According to DFT-r2SCAN, Ag2GeTe2S (space group Cmc2_1) has a d_max from Ge to its first coordination shell of 2.548 Å.